Formula, Symmetry, Method, Result
Sc₂Rh₅SnSi₂, "P4/mbm, #127", r2SCAN, mean Bader charge (Sc) 1.69 e; mean Bader charge (Rh) -1.03 e; mean Bader charge (Sn) 0.49 e; mean Bader charge (Si) 0.64 e
PrPtSn, P-62m, r2SCAN, states at the Fermi level 0.29 per eV per atom
In3Ga4, I4/mmm, r2SCAN, formation energy 0.1 eV per atom
NbCoRh, "Cmcm, #63", r2SCAN, mean Bader charge (Nb) 1.22 e; mean Bader charge (Co) -0.31 e; mean Bader charge (Rh) -0.91 e